DFT results

r²SCAN run on Mg₂Zn₂Ga₇ (C2/m) finished: unit-cell volume (Z = 2) = 405.9 Å³
r²SCAN+rVV10 run on Sb₂TeSe₂ (R3̄m) finished: unit-cell volume (hexagonal axes) = 435.5 Å³, number of formula units Z = 3